Formula	Space group	Theory	Remark	Net moment [μB/formula unit]
Ba₂Sb (barium antimonide)	I4/mmm, No. 139	r2SCAN+rVV10	-	0.00
Bi₂FeO₆ (bismuth iron oxide)	P2₁/m, No. 11	r²SCAN	-	0.00
AuIrO₄ (gold iridium oxide)	P-1, No. 2	r²SCAN	-	0.00
Rb₂LiUBr₆ (rubidium lithium uranium bromide)	Fm-3m, No. 225	r2SCAN+U	-	3.0
Nd₃GeTe₂	Fddd, No. 70	r2SCAN+rVV10	4f moments left out	0.00
LiBiCdGeTe4	Pmmm	r2SCAN+rVV10	-	0.00
CsAuSn₂Sb (cesium gold tin antimonide)	I4mm, No. 107	r²SCAN	-	0.00
Ga8O5(BO4)(BO3)3	Cm	r²SCAN	-	0.00